Calculations on AgGaTe₂ (silver gallium telluride) (No. 122) with r2SCAN yield a unit-cell volume of 491.5 Å³ and a number of atoms in the cell of 16.
Calculations on BaAuSi (barium gold silicide) (No. 194) with PBEsol yield a unit-cell volume (6 atoms) of 157.5 Å³.